Simulation summary

We ran r2SCAN+rVV10 on PTeS3 (P21/c, no. 14) and found that its Pugh ratio (K/G) is 1.75, its longitudinal sound velocity is 2.70 km s⁻¹, its shear-wave speed cs is 1.54 km s⁻¹, its average sound velocity is 1.71 km s⁻¹, its Debye temperature is 170 K and its lower limit of lattice thermal conductivity is 0.36 W/mK.
When BiGaTe2 (R-3m, no. 166) is calculated with r2SCAN+rVV10, the Pugh ratio (K/G) is 1.23, the longitudinal sound velocity is 3.33 km s⁻¹, the shear-wave speed cs is 2.08 km s⁻¹, the average sound velocity is 2.29 km s⁻¹, the Debye temperature is 219 K and the lower limit of lattice thermal conductivity is 0.43 W/mK.
When Tl3TaSe3S (R3m, no. 160) is calculated with r2SCAN+rVV10, the Pugh ratio (K/G) is 3.31, the longitudinal sound velocity is 2.23 km s⁻¹, the shear-wave speed cs is 1.04 km s⁻¹, the average sound velocity is 1.17 km s⁻¹, the Debye temperature is 112 K and the lower limit of lattice thermal conductivity is 0.25 W/mK.
When Y2Pd2O7 (Fd-3m, no. 227) is calculated with r2SCAN, the Pugh ratio (K/G) is 1.97, the longitudinal sound velocity is 7.24 km s⁻¹, the shear-wave speed cs is 3.99 km s⁻¹, the average sound velocity is 4.44 km s⁻¹, the Debye temperature is 580 K and the lower limit of lattice thermal conductivity is 1.6 W/mK.
When MgTi2Pt9 (P4/mmm, no. 123) is calculated with r2SCAN (remark: metallic, and in good metals electrons carry most of the heat), the Pugh ratio (K/G) is 2.21, the longitudinal sound velocity is 4.71 km s⁻¹, the shear-wave speed cs is 2.50 km s⁻¹, the average sound velocity is 2.80 km s⁻¹, the Debye temperature is 337 K and the lower limit of lattice thermal conductivity is 0.89 W/mK.
We ran r2SCAN on ZnNb2Se4 (C2/m, no. 12) (remark: metallic, and in good metals electrons carry most of the heat) and found that its Pugh ratio (K/G) is 2.38, its longitudinal sound velocity is 4.35 km s⁻¹, its shear-wave speed cs is 2.26 km s⁻¹, its average sound velocity is 2.52 km s⁻¹, its Debye temperature is 276 K and its lower limit of lattice thermal conductivity is 0.66 W/mK.
When C12H14N2O3 (P-1) is calculated with r2SCAN+rVV10, the Pugh ratio (K/G) is 2.94, the longitudinal sound velocity is 3.68 km s⁻¹, the shear-wave speed cs is 1.78 km s⁻¹, the average sound velocity is 2.00 km s⁻¹, the Debye temperature is 292 K and the lower limit of lattice thermal conductivity is 0.97 W/mK.
We ran r2SCAN on NiSbF (Pmn21, no. 31) (remark: metallic, and in good metals electrons carry most of the heat) and found that its Pugh ratio (K/G) is 2.27, its longitudinal sound velocity is 3.76 km s⁻¹, its shear-wave speed cs is 1.98 km s⁻¹, its average sound velocity is 2.22 km s⁻¹, its Debye temperature is 257 K and its lower limit of lattice thermal conductivity is 0.65 W/mK.